We ran r²SCAN on O₄Rb₄Si (P-1) and found that its distance to the next valence band is 0.00 eV. When pyroxene-type BiGaO₃ is calculated with r²SCAN, the distance to the next valence band is 0.09 eV. When C26H24CdF2N8O10 (P-1) is calculated with r2SCAN+rVV10, the distance to the next valence band is 0.01 eV. We ran r2SCAN+rVV10 on C8H12O5 (P-1) and found that its distance to the next valence band is 0.00 eV. We ran r²SCAN on AlK₅O₂₂W₆ (C2) and found that its distance to the next valence band is 0.00 eV. We ran r2SCAN+U+rVV10 on Cl₄FrOV (C2) and found that its distance to the next valence band is 0.39 eV. When Ba₅Bi₂O₂ (C2/m) is calculated with r2SCAN+rVV10, the distance to the next valence band is 0.13 eV. We ran r²SCAN on RbKGa2H8 (R-3) and found that its distance to the next valence band is 0.00 eV.